According to r2SCAN meta-GGA, monoclinic Pt4PdZr (No. 12) has an unscreened free-electron (Drude) plasma energy of 4.74 eV, an unscreened plasma energy (minimum over polarisation directions) of 4.21 eV, a plasmonic figure of merit −ε′/ε″ at 633 nm of 0.27, a percentage of solar radiation absorbed by an opaque slab of 35 %, a daylight transmittance of a 10 nm film of 23 % and a bandwidth of hyperbolic dispersion of 0.00 eV.